First-principles data

Task: estimate the PBEsol+DMFT result for hexagonal TiMoInC in P6<sub>3</sub>mc, No. 186.
Answer: linear specific heat coefficient γ 4.408 mJ/(mol K²)

Task: estimate the PBEsol+DMFT result for rhombohedral niobium(IV) telluride (NbTe2) in R3m, No. 160.
Answer: linear specific heat coefficient γ 9.072 mJ/(mol K²)
Experiment gives NbTe2 (C2/m) a Sommerfeld coefficient of 3 mJ/(mol K²).